DFT results

[r²SCAN+D3(BJ)] Ga3AlBAs5 in Cm, (010) facet, 5.8 Å film: theoretical band gap = 0.33 eV
[GW (G0W0@r²SCAN)] pyrochlore Dy2Sn2O7 (remark: 4f levels left out): theoretical band gap = 5.22 eV
[r²SCAN+rVV10] NaPdCl4 in P2_1/c: theoretical band gap = 0.90 eV
[HSE] TlBa5I5 in C2/m: theoretical band gap = 0.00 eV